Computed values

## NaPu3Br8 (R-3m, no. 166)
r²SCAN+rVV10 results
magnetic moment: 1.42 μB/atom